* Hf2TaVS4Se4 (C2/m): optB86b-vdW (remark: another spin order may be lower) total magnetic moment 1.89 μB/formula unit
* Np2Rh2In (P4/mbm): DFT (PBEsol) (remark: other calculations of this phase find no net moment) magnetic moment 6.78 μB per formula unit
* Cs2Co2O5 (R-3m): r2SCAN+rVV10 total magnetic moment 0.00 μB per formula unit
* Mg₂NbN₃ (Immm): r2SCAN meta-GGA magnetic moment per formula unit 0.00 μB